Computed values

Calculations on Al2As4GeMg in No. 82 with r2SCAN yield a total magnetic moment of 0.00 μB/formula unit.